DFT results

At the r²SCAN level, tetragonal Cs4Al3F13 (P4/mmm, #123) shows a volume of the conventional unit cell (Z = 1) of 318.8 Å³. According to HSE06, tetragonal BaRu2SiP (I4mm, #107) has a volume of the conventional unit cell of 198.2 Å³ and a number of formula units Z of 2. According to PBE, orthorhombic Ir3Pt (Pmmn, #59) has a volume of the conventional unit cell (8 atoms) of 117.7 Å³ and a volume per atom of 14.71 Å³. At the r²SCAN+rVV10 level, tetragonal SrCuN (P42/mmc, #131) shows a volume of the conventional unit cell of 102.7 Å³ and a number of atoms in the cell of 6.